| Crystal | Symmetry | System | Theory | Lowest optical phonon frequency at Γ (imaginary shown as negative) [1/cm] |
|---|---|---|---|---|
| GaSeBr | P21/m | on the lattice of GaSeCl | HSE06+D3 | 45.93 |